Calculated properties

Formula, Symmetry, Method, Remark, Result
PrCuSn2, Cmcm, DFT-r2SCAN, -, "plasma energy 2.95 eV; root-mean-square Fermi velocity 6.34 ×10⁵ m/s; bulk resistivity × electron mean free path 39.1 ×10⁻¹⁶ Ω m²; ħω_p,min 2.16 eV; ωp,max 3.50 eV; resistivity scaling figure of merit ρλ for the best axis 30.7 ×10⁻¹⁶ Ω m²"
LiMnGe, F-43m, DFT-r2SCAN, -, incompressibility 55 GPa
C5H11GdO8, P21/m, r2SCAN+rVV10, -, Bader volume averaged over Gd sites 14.0 Å³; Bader volume averaged over H sites 4.5 Å³; Bader volume averaged over C sites 7.5 Å³; Bader volume averaged over O sites 16.3 Å³
SiTe, Cmc21, DFT-HSE06, -, optical permittivity ε_opt 9.69; refractive index (RI) 3.11; birefringence Δn 0.466; below-gap reflectance 0.264; electronic part of the polarisability (αel) 10.2 Å³ per formula unit
Fe2Sn3Si, I4mm, DFT-PBEsol, -, volume per atom 17 Å^3/atom
Co(0001)–K2NiF4-structured Sr2TiO4(001) interface, -, r2SCAN+rVV10 with HSE06 band edges, -, electron injection barrier 0.38 eV
RhGa2Ge, Cmcm, DFT-r2SCAN, "metallic, and in good metals electrons carry most of the heat", Pugh's ratio B/G 3.04; longitudinal sound velocity 4.48 km s⁻¹; S-wave velocity VS 2.14 km s⁻¹; average sound velocity 2.41 km s⁻¹; Debye temp. 284 K; κ_min 0.77 W/m·K
Pb2Hg3Te5, I-4m2, SevenNet-l3i5 (machine-learned potential), without LO-TO splitting, highest optical phonon frequency at Γ 113 cm-1